Simulation summary

MgAl2Se4 on Mo0.75W0.25Te2; HSE06 with r²SCAN's spin-orbit shift; computed bandgap of the bottom layer 1.33 eV; computed bandgap of the top layer 2.10 eV
In2Se3-oct on ZrSe2; HSE06 with r²SCAN's spin-orbit shift; computed bandgap of the bottom layer 1.08 eV; computed bandgap of the top layer 1.50 eV